Simulation summary

With PET-MAD-S 1.6 (machine-learned potential), we obtain for the Mg-Zr-Sc compound Mg6ZrSc7 (Amm2) a unit-cell volume of 667.4 Å³, a number of formula units Z of 2 and a volume per atom of 23.83 Å³.
With GGA-PBEsol, we obtain for CoNi4Si10 (cobalt nickel silicide) (I4/m) a conventional cell volume (30 atoms) of 387.4 Å³.
Calculations on orthorhombic GdVO3 with r²SCAN yield a unit cell volume of 229.8 Å³, a number of atoms in the cell of 20 and a volume per atom of 11.49 Å³.
Calculations on the Mo-Co compound Mo3Co (Cmmm) with DFT-LDA yield a volume of the conventional unit cell (Z = 2) of 110.1 Å³.
Calculations on Mg3FeO4 (magnesium iron oxide) (Pm-3m) with mBEEF (remark: not the ground state) yield a unit-cell volume of 75.64 Å³ and a number of formula units Z of 1.
With r²SCAN, we obtain for SrMn7O12 (Im-3) a volume of the unit cell (40 atoms) of 404.4 Å³ and a volume per atom of 10.11 Å³.
Calculations on niobium dicarbide (NbC2) (P6/mmm) with GGA-PBEsol yield a unit cell volume (3 atoms) of 26.24 Å³.
With PET-OMat-S (machine-learned potential), we obtain for the Y-Co-Rh-Pb compound Y2Co2RhPb (C2/m) a cell volume (12 atoms) of 222.5 Å³.
With MACE-MPA-0 (machine-learned potential), we obtain for Sr2HfZrO6 (strontium hafnium zirconium oxide) (P4/mbm) a cell volume V of 283.6 Å³, a number of formula units Z of 2 and a volume per atom of 14.18 Å³.
With MACE-MPA-0 (machine-learned potential), we obtain for Ta2HfN3 (P-6) a unit cell volume (6 atoms) of 70.04 Å³.
Calculations on GeSn2N4 (P21/m) with GGA-PBEsol yield a conventional cell volume of 212.1 Å³, a number of atoms in the cell of 14 and a volume per atom of 15.15 Å³.
With SevenNet-0 (machine-learned potential), we obtain for Ag6InSb (I4/mmm) a unit cell volume (16 atoms) of 322.8 Å³ and a volume per atom of 20.18 Å³.
Calculations on Ba2ScBiSn2O9 (Cmmm) with MACE-MPA-0 (machine-learned potential) yield a unit-cell volume of 427.4 Å³ and a number of atoms in the cell of 30.
With r2SCAN+rVV10, we obtain for K2PbUTe4 (P2/m) a cell volume (Z = 1) of 294.6 Å³.
Calculations on L21 Co2MnGa with MACE-MPA-0 (machine-learned potential) yield a unit-cell volume of 189.4 Å³ and a number of atoms in the cell of 16.
With r²SCAN, we obtain for Pb2NbTiO6 (lead niobium titanium oxide) (P4/mmm) a conventional cell volume of 128.1 Å³ and a number of formula units Z of 1.